Simulation summary

tetragonal InGaP2(100) [zincblende (110)] on cubic ZnSe(110); r²SCAN+rVV10 with dielectric-dependent hybrid r²SCAN band edges (remark: not checked against measurements); barrier height for holes going from InGaP2 to ZnSe 0.77 eV; barrier height for electrons going from ZnSe to InGaP2 -0.08 eV
chalcopyrite AgGaTe2(110) on chalcopyrite AgAlTe2(110), lattice match 4; r²SCAN+rVV10 with HSE06 band edges (remark: this method missed its lab check); barrier height for holes going from AgGaTe2 to AgAlTe2 0.24 eV; barrier height for electrons going from AgAlTe2 to AgGaTe2 -0.66 eV
rhombohedral Ge4As2Te7(0001) on cubic BaSnO3(100); r²SCAN+rVV10 with HSE06 band edges; barrier height for holes going from Ge4As2Te7 to BaSnO3 1.82 eV
Fm-3m NaF(100) on F-43m CdSe(110), fit 3; r²SCAN+rVV10 with HSE06 band edges; barrier height for holes going from NaF to CdSe -3.78 eV; barrier height for electrons going from CdSe to NaF 3.67 eV
orthorhombic AlGaN2(100) [wurtzite (11-20)] on cubic Si(110); r²SCAN+rVV10 with HSE06 band edges; barrier height for holes going from AlGaN2 to Si -2.11 eV; barrier height for electrons going from Si to AlGaN2 1.16 eV
tetragonal InGaP2(100) [zincblende (110)] on tetragonal Ga2AsP(112) [zincblende (110)], lattice match 4; r²SCAN+rVV10 with dielectric-dependent hybrid r²SCAN band edges (remark: not checked against measurements); barrier height for holes going from InGaP2 to Ga2AsP -0.16 eV; barrier height for electrons going from Ga2AsP to InGaP2 -0.11 eV
tetragonal InGaP2(112) [zincblende (110)] on tetragonal CuGaS2(101), lattice match 2; r²SCAN+rVV10 with HSE06 band edges; barrier height for holes going from InGaP2 to CuGaS2 0.204 eV; barrier height for electrons going from CuGaS2 to InGaP2 -0.199 eV
cubic K2SiF6(110) on perovskite GdGaO3(001); r²SCAN+rVV10 with HSE06 band edges (remark: 4f levels left out); barrier height for holes going from K2SiF6 to GdGaO3 -3.34 eV; barrier height for electrons going from GdGaO3 to K2SiF6 1.04 eV
Pm-3m CsAu(110) on P21/m HfS3(001); r²SCAN+rVV10 with HSE06 band edges; barrier height for holes going from CsAu to HfS3 2.36 eV; barrier height for electrons going from HfS3 to CsAu 1.49 eV
monoclinic V2O5(001) on chalcopyrite ZnSnSb2(101); r²SCAN+rVV10 with HSE06 band edges; barrier height for holes going from V2O5 to ZnSnSb2 -2.71 eV; barrier height for electrons going from ZnSnSb2 to V2O5 -0.235 eV
monoclinic ScNbO4(010) on β-TeO3(11-20), lattice match 2; r²SCAN+rVV10 with HSE06 band edges; barrier height for holes going from ScNbO4 to TeO3 0.476 eV; barrier height for electrons going from TeO3 to ScNbO4 2.47 eV
monoclinic Lu2SiO5(10-1) on zinc-blende ZnTe(110); r²SCAN+rVV10 with HSE06 band edges; barrier height for holes going from Lu2SiO5 to ZnTe -2.94 eV; barrier height for electrons going from ZnTe to Lu2SiO5 1.55 eV
tetragonal Ca4As2O(001) on PbFCl-type BaHCl(001); r²SCAN+rVV10 with HSE06 band edges; barrier height for holes going from Ca4As2O to BaHCl 2.08 eV; barrier height for electrons going from BaHCl to Ca4As2O -0.50 eV
cubic KNiF3(100) on tetragonal AlInP2(001) [zincblende (100)]; r²SCAN+rVV10 with HSE06 band edges; barrier height for holes going from KNiF3 to AlInP2 -1.82 eV; barrier height for electrons going from AlInP2 to KNiF3 2.23 eV
orthorhombic SnS(100) on cubic CsH(111); r²SCAN+rVV10 with HSE06 band edges; barrier height for holes going from SnS to CsH -1.02 eV; barrier height for electrons going from CsH to SnS -3.02 eV
P42/nmc HfO2(100) on Fd-3m Gd2Sn2O7(110), fit 2; r²SCAN+rVV10 with HSE06 band edges (remark: 4f levels left out); barrier height for holes going from HfO2 to Gd2Sn2O7 0.289 eV; barrier height for electrons going from Gd2Sn2O7 to HfO2 2.04 eV